* MgCdTe2 (P-4m2): AM05 unit-cell volume 137.3 Å³, number of formula units Z 1, volume per atom 34.33 Å³